DFT results

## triclinic Cu16O32TaY7 [P1, No. 1]
r²SCAN+U results
remark: the magnetic order is undecided
magnetic moment: 2.00 μB/formula unit

## trigonal Ca2Cu2Te3 [P-3m1, No. 164]
r²SCAN results
magnetic moment: 0.00 μB/formula unit

## triclinic Ag24F48Mg7Ti [P-1, No. 2]
r²SCAN results
remark: the magnetic order is undecided
magnetic moment: 6.00 μB/formula unit

## rhombohedral Sc3Zr2 [R-3m, No. 166]
r²SCAN results
magnetic moment: 0.00 μB/formula unit

## cubic EuPd3 [Pm-3m, No. 221]
r²SCAN results
magnetic moment: 0.00 μB/formula unit

## tetragonal Ba2LaN8SrTi2Zr2 [P4mm, No. 99]
r²SCAN+rVV10 results
magnetic moment: 0.00 μB/formula unit

## tetragonal GaGeMn [P4/nmm, No. 129]
SOGGA results
remark: other calculations of this phase find no net moment
magnetic moment: 1.71 μB/formula unit

## monoclinic AlBaBeI7 [P2_1, No. 4]
r²SCAN+rVV10 results
magnetic moment: 0.00 μB/formula unit

## tetragonal LuMn2Si2 [I4/mmm, No. 139]
SCAN+rVV10 results
remark: other calculations of this phase find no net moment
magnetic moment: 4.47 μB/formula unit

## monoclinic CuLiO2 [C2/m, No. 12]
r²SCAN results
magnetic moment: 0.00 μB/formula unit

## monoclinic Al11LiNa10O22 [Cm, No. 8]
r²SCAN results
magnetic moment: 0.00 μB/formula unit

## K3TlO3 [C2/m]
PBE results
magnetic moment: 0.00 μB/formula unit

## monoclinic Lu3N2O4Ta [P2_1, No. 4]
HSE06 results
magnetic moment: 0.00 μB/formula unit

## orthorhombic CeOsSi2 [Cmcm, No. 63]
PBE results
magnetic moment: 0.00 μB/formula unit

## Fe2Al3 [I4/mmm]
r²SCAN results
magnetic moment: 0.06 μB/formula unit

## orthorhombic Co2FeNi [Pmm2, No. 25]
PBEsol results
remark: another spin order may be lower
magnetic moment: 6.16 μB/formula unit

## hexagonal Fe3MnTa2 [P6_3/mmc, No. 194]
r²SCAN results
magnetic moment: 2.07 μB/formula unit

## cubic Mn2SiW [Fm-3m, No. 225]
r²SCAN+rVV10 results
magnetic moment: 0.00 μB/formula unit

## tetragonal Ga2KO6V [I4_1/a, No. 88]
r²SCAN+U results
magnetic moment: 0.00 μB/formula unit

## hexagonal N3Sc4Zn [P6_3/mmc, No. 194]
r²SCAN results
magnetic moment: 0.29 μB/formula unit

## orthorhombic FeSiTi [Ima2, No. 46]
PBE results
magnetic moment: 0.14 μB/formula unit

## rhombohedral Ca2Mg2Ni15 [R-3m, No. 166]
r²SCAN results
magnetic moment: 6.88 μB/formula unit

## orthorhombic lithium metagermanate [Cmc2_1, No. 36]
HSE06 results
magnetic moment: 0.00 μB/formula unit

## Co4Ge [P213]
r²SCAN results
magnetic moment: 6.82 μB/formula unit